First-principles data

Sn3Ge5 [Cm, #8] | PET-OMAD-S (machine-learned potential) | unit cell volume 433.1 Å³ | number of formula units Z 2
Ti2PbBaO6 [Pmm2, #25] | SevenNet-0 (machine-learned potential) | unit cell volume (Z = 1) 141.3 Å³
AuRb2IBr6 [P21/c, #14] | r2SCAN+rVV10 | unit cell volume (20 atoms) 708.0 Å³ | volume per atom 35.40 Å³
Ca3Al3Si2NbO14 [P321] | revTPSS | unit cell volume 275.2 Å³ | number of atoms in the cell 23
Zn3Fe14Gd2C2 [C2/m, #12] | PBE+U | unit cell volume (Z = 2) 540.5 Å³
AlGaInAs3 [Imm2, #44] | MACE-MPA-0 (machine-learned potential) | unit cell volume (12 atoms) 305.7 Å³
SmAsS [Pnma, #62] | r²SCAN | unit cell volume 263.3 Å³ | number of formula units Z 4 | volume per atom 21.94 Å³
Zr3As4 [I-43d] | PET-OMat-S (machine-learned potential) | unit cell volume 549.6 Å³ | number of formula units Z 4